* NiScB3 [Cmcm, orthorhombic]: r2SCAN Sc 3d contribution to N(EF) in states per eV per Sc atom 0.23, Ni 3d contribution to N(EF) in states per eV per Ni atom 0.35, B 2p contribution to N(EF) in states per eV per B atom 0.10
* SnInAg2 [P4/mmm, tetragonal]: r2SCAN Ag 4d contribution to N(EF) in states per eV per Ag atom 0.050, In 5s contribution to N(EF) in states per eV per In atom 0.15, In 5p contribution to N(EF) in states per eV per In atom 0.33, Sn 5s contribution to N(EF) in states per eV per Sn atom 0.090, Sn 5p contribution to N(EF) in states per eV per Sn atom 0.41
* Ag2PdBa5O [Cmc21, orthorhombic]: r2SCAN Ba 5d contribution to N(EF) in states per eV per Ba atom 0.55, Pd 4d contribution to N(EF) in states per eV per Pd atom 0.038, Ag 4d contribution to N(EF) in states per eV per Ag atom 0.013, O 2p contribution to N(EF) in states per eV per O atom 0.048
* Al5Ti2Hf [I4/mmm, tetragonal]: r2SCAN Hf 5d contribution to N(EF) in states per eV per Hf atom 0.50, Ti 3d contribution to N(EF) in states per eV per Ti atom 1.26, Al 3p contribution to N(EF) in states per eV per Al atom 0.17
* Pd3CrO6 [Cmmm]: r2SCAN Pd 4d contribution to N(EF) in states per eV per Pd atom 0.11, Cr 3d contribution to N(EF) in states per eV per Cr atom 0.083, O 2p contribution to N(EF) in states per eV per O atom 0.046
* CuYSbO [P4/nmm, tetragonal]: r2SCAN Y 4d contribution to N(EF) in states per eV per Y atom 0.063, Cu 3d contribution to N(EF) in states per eV per Cu atom 0.14, Sb 5s contribution to N(EF) in states per eV per Sb atom 0.026, Sb 5p contribution to N(EF) in states per eV per Sb atom 0.47, O 2p contribution to N(EF) in states per eV per O atom 0.012
* RhMoTiHf [F-43m, cubic]: r2SCAN Hf 5d contribution to N(EF) in states per eV per Hf atom 0.41, Ti 3d contribution to N(EF) in states per eV per Ti atom 0.69, Mo 4d contribution to N(EF) in states per eV per Mo atom 1.06, Rh 4d contribution to N(EF) in states per eV per Rh atom 0.41
* Mn2Fe3 [P4/mmm]: r2SCAN Mn 3d contribution to N(EF) in states per eV per Mn atom 0.28, Fe 3d contribution to N(EF) in states per eV per Fe atom 0.54
* InMg3Ca4 [R-3m, rhombohedral]: r2SCAN Ca 3d contribution to N(EF) in states per eV per Ca atom 0.70, In 5s contribution to N(EF) in states per eV per In atom 0.013, In 5p contribution to N(EF) in states per eV per In atom 0.57
* Ni9Mg5P7 [P-6, hexagonal]: r2SCAN Ni 3d contribution to N(EF) in states per eV per Ni atom 0.68, P 3p contribution to N(EF) in states per eV per P atom 0.44
* Ca2NiRhN2 [Pmmm]: r2SCAN Ca 3d contribution to N(EF) in states per eV per Ca atom 0.17, Ni 3d contribution to N(EF) in states per eV per Ni atom 0.68, Rh 4d contribution to N(EF) in states per eV per Rh atom 0.67, N 2p contribution to N(EF) in states per eV per N atom 0.32
* CoFeP [Pnma, orthorhombic]: r2SCAN Fe 3d contribution to N(EF) in states per eV per Fe atom 0.44, Co 3d contribution to N(EF) in states per eV per Co atom 0.22, P 3p contribution to N(EF) in states per eV per P atom 0.046
* Al10Ru2U [Cmcm, orthorhombic]: r2SCAN U 6d contribution to N(EF) in states per eV per U atom 0.32, U 5f contribution to N(EF) in states per eV per U atom 1.58, Ru 4d contribution to N(EF) in states per eV per Ru atom 0.31, Al 3p contribution to N(EF) in states per eV per Al atom 0.16
* Mn2S3 [P-31c, trigonal]: r2SCAN Mn 3d contribution to N(EF) in states per eV per Mn atom 0.47, S 3p contribution to N(EF) in states per eV per S atom 0.34
* Ba4Sb3 [I-43d]: r2SCAN+rVV10 Ba 5d contribution to N(EF) in states per eV per Ba atom 0.37, Sb 5s contribution to N(EF) in states per eV per Sb atom 0.011, Sb 5p contribution to N(EF) in states per eV per Sb atom 1.95
* CaIrIn3 [Pnma]: r2SCAN Ca 3d contribution to N(EF) in states per eV per Ca atom 0.36, Ir 5d contribution to N(EF) in states per eV per Ir atom 0.52, In 5s contribution to N(EF) in states per eV per In atom 0.048, In 5p contribution to N(EF) in states per eV per In atom 0.42
* HfScY [Cmcm, orthorhombic]: r2SCAN Y 4d contribution to N(EF) in states per eV per Y atom 1.46, Sc 3d contribution to N(EF) in states per eV per Sc atom 0.98, Hf 5d contribution to N(EF) in states per eV per Hf atom 0.83
* AlMg8 [I4/mmm, tetragonal]: r2SCAN Al 3p contribution to N(EF) in states per eV per Al atom 0.40
* PdCo2V2 [P4/mbm, tetragonal]: r2SCAN V 3d contribution to N(EF) in states per eV per V atom 0.91, Co 3d contribution to N(EF) in states per eV per Co atom 0.45, Pd 4d contribution to N(EF) in states per eV per Pd atom 0.31
* In4Ag4La3 [Immm, orthorhombic]: r2SCAN La 5d contribution to N(EF) in states per eV per La atom 1.32, La 4f contribution to N(EF) in states per eV per La atom 0.11, Ag 4d contribution to N(EF) in states per eV per Ag atom 0.055, In 5s contribution to N(EF) in states per eV per In atom 0.033, In 5p contribution to N(EF) in states per eV per In atom 0.42
* LaAs2 [I41/amd, tetragonal]: r2SCAN La 5d contribution to N(EF) in states per eV per La atom 0.24, La 4f contribution to N(EF) in states per eV per La atom 0.081, As 4s contribution to N(EF) in states per eV per As atom 0.024, As 4p contribution to N(EF) in states per eV per As atom 0.24
* GaIrYLa [Amm2, orthorhombic]: r2SCAN La 5d contribution to N(EF) in states per eV per La atom 0.88, La 4f contribution to N(EF) in states per eV per La atom 0.093, Y 4d contribution to N(EF) in states per eV per Y atom 0.66, Ir 5d contribution to N(EF) in states per eV per Ir atom 0.38, Ga 4s contribution to N(EF) in states per eV per Ga atom 0.016, Ga 4p contribution to N(EF) in states per eV per Ga atom 0.61
* RhPtBa2O6 [C2/m, monoclinic]: r2SCAN Ba 5d contribution to N(EF) in states per eV per Ba atom 0.045, Pt 5d contribution to N(EF) in states per eV per Pt atom 0.39, Rh 4d contribution to N(EF) in states per eV per Rh atom 1.32, O 2p contribution to N(EF) in states per eV per O atom 0.25
* D03 Co3Fe: r2SCAN Fe 3d contribution to N(EF) in states per eV per Fe atom 0.59, Co 3d contribution to N(EF) in states per eV per Co atom 0.85
* SrCu3Au2 [P6/mmm]: r2SCAN Sr 4d contribution to N(EF) in states per eV per Sr atom 0.52, Cu 3d contribution to N(EF) in states per eV per Cu atom 0.12, Au 5d contribution to N(EF) in states per eV per Au atom 0.062
* AuPd8P2 [C2/m, monoclinic]: r2SCAN Pd 4d contribution to N(EF) in states per eV per Pd atom 0.33, Au 5d contribution to N(EF) in states per eV per Au atom 0.19, P 3p contribution to N(EF) in states per eV per P atom 0.48
* Y3LuS4 [C2/m, monoclinic]: r2SCAN Lu 5d contribution to N(EF) in states per eV per Lu atom 0.58, Lu 4f contribution to N(EF) in states per eV per Lu atom 0.003, Y 4d contribution to N(EF) in states per eV per Y atom 0.76, S 3p contribution to N(EF) in states per eV per S atom 0.076
* Pd3Pt3Zn [P63/m]: r2SCAN Pd 4d contribution to N(EF) in states per eV per Pd atom 1.18, Pt 5d contribution to N(EF) in states per eV per Pt atom 1.59, Zn 3d contribution to N(EF) in states per eV per Zn atom 0.012
* Rh [Cmcm, orthorhombic]: r2SCAN Rh 4d contribution to N(EF) in states per eV per Rh atom 1.42
* Nb5Al2Sb [I4/mcm]: r2SCAN Nb 4d contribution to N(EF) in states per eV per Nb atom 0.41, Al 3p contribution to N(EF) in states per eV per Al atom 0.056, Sb 5s contribution to N(EF) in states per eV per Sb atom 0.006, Sb 5p contribution to N(EF) in states per eV per Sb atom 0.031
* AuAgF [P3m1, trigonal]: r2SCAN Ag 4d contribution to N(EF) in states per eV per Ag atom 0.054, Au 5d contribution to N(EF) in states per eV per Au atom 0.059, F 2p contribution to N(EF) in states per eV per F atom 0.058
* Bi2Cu4S5 [R-3m]: r2SCAN Bi 6s contribution to N(EF) in states per eV per Bi atom 0.011, Bi 6p contribution to N(EF) in states per eV per Bi atom 0.22, Cu 3d contribution to N(EF) in states per eV per Cu atom 0.40, S 3p contribution to N(EF) in states per eV per S atom 0.36